| formula | space group | functional | computed energy difference ΔE (absorption onset minus band gap) [eV] | optical absorption edge at 10 μm⁻¹ (direct transitions only) [eV] | α_direct at λ = 589 nm [per μm] | ideal solar cell efficiency for a 0.5 μm thick absorber with direct absorption only [%] |
|---|---|---|---|---|---|---|
| orthorhombic PuCdRbTe3 | Cmcm | r²SCAN+rVV10 shifted to the HSE06 gap | 0.49 | 2.41 | 0.29 | 14.3 |